Computed values

## Na2LuScO4 in No. 10
HSE06, of the electrons alone, at long wavelengths results
birefringence δ: 0.199
refractive index: 1.817

## PbBrCl3 in No. 14
r²SCAN, of the electrons alone, at long wavelengths results
birefringence δ: 0.588
refractive index: 2.124

## HfS2 in No. 62
r²SCAN, of the electrons alone, at long wavelengths results
birefringence δ: 0.089
refractive index: 3.341
experimental value: HfS2 (P-3m1): refractive index 2.49

## LiClO2 in No. 138
r²SCAN, of the electrons alone, at long wavelengths results
birefringence δ: 0.049
refractive index: 1.606